Computed values

Q: What does PBEsol give for magnesium tin nitride (Cm) (on the lattice of MgGeN2) (remark: without LO-TO splitting)?
A: The ω_max(Γ) is 780 cm-1.

Task: estimate the r2SCAN+U result for CoAmO3 (C2/m).
Answer: nearest-neighbour bond length d(Co–O) 1.88 angstrom and nearest-neighbour bond length d(Am–O) 2.36 angstrom

Task: estimate the r²SCAN result for ScPtIn (Pnma).
Answer: Fermi-level DOS including spin-orbit effects 0.46 per eV per atom

Q: What does r2SCAN + SOC give for MnIn2GeO6 (R3)?
A: The magnetocrystalline anisotropy coefficient is 0.022 MJ/m³ and the magnetocrystalline anisotropy (MCA) is 0.016 meV per magnetic atom.

Task: estimate the r2SCAN+rVV10 result for PbNpBr6 (C2/m).
Answer: in-plane hole effective mass 1.2 m_e, hole density-of-states effective mass 2.8 m_e, Nv at 300 K 1.1e+20 cm^-3, valence-band separation Ev1 − Ev2 within the VBM spin channel 0.07 eV and E_VBM − E_VBM(opposite spin) 0.37 eV

Task: estimate the r²SCAN result for W2Mn3Fe (R-3m).
Answer: mean local plus induced spin moment per Mn atom 2.08 μB and mean local plus induced spin moment per Fe atom 1.94 μB

Task: estimate the r2SCAN with HSE06 band edges result for As substituting for Si (As_{Si}) in BaSi7P10 (P1) (site 1a at 0.41 0.3 0.74).
Answer: N_unpaired (q = +1) 0.00 and N_unpaired (q = 0) 1

Q: What does PBEsol give for SrZnP (C2/m)?
A: The softest optical mode frequency at q = 0 (negative if unstable) is 102.3 cm-1.

Q: What does r²SCAN give for Sc3WC3 (Cmcm)?
A: The volume is 14.1 Å³ per atom.

Task: estimate the r²SCAN result for MgGeZn2S4 (Pmm2).
Answer: hole effective mass (harmonic mean over directions) 0.771 m_e and maximum phonon frequency at Γ (simulation cell) 391.9 cm-1

Q: What does r²SCAN give for KRbSrZn2Se4 (Cm)?
A: The softest optical mode frequency at q = 0 (negative if unstable) is 49.20 cm-1, the mean electronic dielectric constant ε∞ is 4.447 and the zero-frequency electronic refractive index (directional average) is 2.109.

Q: What does strained cells' levels (r2SCAN, without spin-orbit coupling) give for ordered SnSe0.5S0.5 (Pmn21) (temperature: 900, bands: hse06, carriers: holes, doping: 19)?
A: The deformation potential constant for holes is 3.8 eV.

Task: estimate the GFN1-xTB (tight binding) result for ordered Ga0.25Al0.75Sb0.25As0.75 (P3m1).
Answer: volume 23.2 Å³ per atom

Task: estimate the r²SCAN result for a random solid solution of Fe0.25Cr0.75 (Im-3m) (remark: One of its two starts of the spins gave no result, and may have been far lower, so its energies are only upper limits).
Answer: ΔH_mix 217.7 meV atom⁻¹, mixing enthalpy interaction parameter 1.161 eV per shared site, density 6.94 g/cm3 and relative volume deviation from Vegard's law 0.0 %

Task: estimate the r²SCAN result for RaSi6N8 (Imm2).
Answer: calculated band gap 3.83 eV

Q: What does PBEsol give for Y5Mg24 (I-43m)?
A: The magnetization M is 0.00 μ_B/atom.